| Compound | Symmetry | Method | ρ$_{RPA}$ [g/cm^3] |
|---|---|---|---|
| Mg$_{4}$B$_{3}$H$_{4}$O$_{6}$F | P2, No. 3 | derived from the RPA on the volume (on r2SCAN's orbitals) | 1.70 |